First-principles data

[DFT (r2SCAN)] FePd2Pt5 (I4/mmm, #139): energy above hull = 0.0 meV/atom, cohesive energy = 5.35 eV/atom, states at Fermi level = 0.79 per eV per atom, unenhanced Sommerfeld coefficient = 14.80 mJ/(mol K²), density = 17.33 g/cm³, formation energy with spin-orbit coupling = -0.181 eV/atom
[DFT (r2SCAN)] YPdIn2 (I4mm, #107): energy above hull = 0.0 meV/atom, cohesive energy = 4.03 eV/atom, states at Fermi level = 0.36 per eV per atom, unenhanced Sommerfeld coefficient = 3.36 mJ/(mol K²), density = 8.11 g/cm³
[DFT (r2SCAN)] Fe2NiPd9 (P4/mmm, #123): energy above hull = 38 meV/atom, cohesive energy = 4.34 eV/atom, states at Fermi level = 0.77 per eV per atom, unenhanced Sommerfeld coefficient = 21.7 mJ/(mol K²), density = 10.94 g/cm³
[DFT (r2SCAN)] L12 ZrIr3: energy above hull = 0.0 meV/atom, cohesive energy = 7.57 eV/atom, states at Fermi level = 0.63 per eV per atom, unenhanced Sommerfeld coefficient = 5.92 mJ/(mol K²), density = 17.92 g/cm³, formation energy with spin-orbit coupling = -0.793 eV/atom
[DFT (r2SCAN)] Ca3Pd4Si4 (Immm, #71): energy above hull = 18 meV/atom, cohesive energy = 4.57 eV/atom, states at Fermi level = 0.40 per eV per atom, unenhanced Sommerfeld coefficient = 10.3 mJ/(mol K²), density = 5.15 g/cm³
[DFT (r2SCAN)] Mg2PtCu (Fm-3m, #225): energy above hull = 29 meV/atom, cohesive energy = 3.78 eV/atom, states at Fermi level = 0.30 per eV per atom, unenhanced Sommerfeld coefficient = 2.88 mJ/(mol K²), density = 8.33 g/cm³, formation energy with spin-orbit coupling = -0.509 eV/atom
[DFT (r2SCAN)] LaMgZn (Pmma): energy above hull = 69 meV/atom, cohesive energy = 2.59 eV/atom, states at Fermi level = 0.72 per eV per atom, unenhanced Sommerfeld coefficient = 5.07 mJ/(mol K²), density = 4.98 g/cm³
[DFT (r2SCAN)] CaFe2PN (Cmcm, #63): energy above hull = 5 meV/atom, cohesive energy = 4.73 eV/atom, states at Fermi level = 0.10 per eV per atom, unenhanced Sommerfeld coefficient = 1.20 mJ/(mol K²), density = 4.92 g/cm³
[DFT (r2SCAN)] ZnAs (P-1, #2): energy above hull = 46 meV/atom, cohesive energy = 2.35 eV/atom, states at Fermi level = 0.04 per eV per atom, unenhanced Sommerfeld coefficient = 0.20 mJ/(mol K²), density = 5.60 g/cm³
[DFT (r2SCAN)] Zr10Ge6C (P-31m): energy above hull = 0.0 meV/atom, cohesive energy = 6.11 eV/atom, states at Fermi level = 0.41 per eV per atom, unenhanced Sommerfeld coefficient = 16.5 mJ/(mol K²), density = 7.12 g/cm³
[DFT (r2SCAN)] VCrMn (I4mm, #107): energy above hull = 33 meV/atom, cohesive energy = 3.91 eV/atom, states at Fermi level = 0.25 per eV per atom, unenhanced Sommerfeld coefficient = 1.74 mJ/(mol K²), density = 6.55 g/cm³
[DFT (r2SCAN)] YPd6O8 (Fm-3m, #225): energy above hull = 12 meV/atom, cohesive energy = 4.57 eV/atom, states at Fermi level = 0.63 per eV per atom, unenhanced Sommerfeld coefficient = 22.4 mJ/(mol K²), density = 6.44 g/cm³
[DFT (r2SCAN)] Sr5In5Sn (P-6m2, #187): energy above hull = 87 meV/atom, cohesive energy = 2.76 eV/atom, states at Fermi level = 0.44 per eV per atom, unenhanced Sommerfeld coefficient = 11.3 mJ/(mol K²), density = 5.21 g/cm³, formation energy with spin-orbit coupling = -0.563 eV/atom
[DFT (r2SCAN)] La2Ru2Si2C (C2/m, #12): energy above hull = 0.0 meV/atom, cohesive energy = 6.13 eV/atom, states at Fermi level = 0.38 per eV per atom, unenhanced Sommerfeld coefficient = 6.30 mJ/(mol K²), density = 6.76 g/cm³
[DFT (r2SCAN)] CaAg3Pd4O12 (Im-3, #204): energy above hull = 42 meV/atom, cohesive energy = 3.73 eV/atom, states at Fermi level = 0.43 per eV per atom, unenhanced Sommerfeld coefficient = 20.4 mJ/(mol K²), density = 7.26 g/cm³
[DFT (r2SCAN)] Sc2FePtC (P4/mmm, #123): energy above hull = 55 meV/atom, cohesive energy = 5.92 eV/atom, states at Fermi level = 0.60 per eV per atom, unenhanced Sommerfeld coefficient = 7.05 mJ/(mol K²), density = 7.80 g/cm³, formation energy with spin-orbit coupling = -0.703 eV/atom